ZnNbF6 (P312) (+1.6% biaxial strain in the (0001) plane) was studied in GGA-PBEsol, where its lowest optical phonon at the zone centre (negative if imaginary) equals 109.2 cm⁻¹.
A tin atom occupying an arsenic lattice site (site 5 of 7) in In7GaPAs7 (P1) (1 of 14 replaced) was studied in r²SCAN, where its lattice constant a equals 4.281 Å, its lattice constant b equals 7.363 Å, its lattice constant c equals 14.73 Å, its mean distance from the doped site to its 4 nearest neighbours equals 2.716 Å and its change in volume per atom equals 1.457 %.
Holes in Rb2PaF7 (C2/c) was studied in HSE06 with spin–orbit coupling (remark: The holes are so heavy that they may hop rather than move in bands, which the calculation assumes), where its Seebeck coefficient at 600 K (doping 1e+18 per cm³) equals 786 μV/K, its Seebeck coefficient at 600 K (doping 1e+19 per cm³) equals 587 μV/K, its Seebeck coefficient at 600 K (doping 1e+20 per cm³) equals 389 μV/K and its Seebeck coefficient at 600 K (doping 1e+21 per cm³) equals 188 μV/K.
Within r2SCAN+rVV10, KHICl (Pm) is found to have a field gradient Vzz (K) of 1.16 ×10²¹ V/m², a field gradient's asymmetry (K) of 0.63, a quadrupole coupling size (K) of 1.70 MHz, a highest NQR line (K) of 0.903 MHz, a field gradient Vzz (H) of 1.55 ×10²¹ V/m² and a field gradient's asymmetry (H) of 0.01.